First-principles data

CuErO2 (R-3m) | HSE (remark: 4f levels left out) | calculated least direct gap: 4.05 eV